{"formula": "aluminum orthoborate", "sg": "No. 15", "xc": "r2SCAN", "magnetic moment per formula unit [μB]": 0.00}
{"formula": "CrNbHfN3", "sg": "No. 44", "xc": "WC", "remark": "another spin order may be lower", "net magnetic moment per formula unit [μB]": 2.30}